Computed values

PET-OMAD-S+D3(BJ) (machine-learned potential) run on AlB7N8 in Cm finished: cell volume V (32 atoms) = 296.6 Å³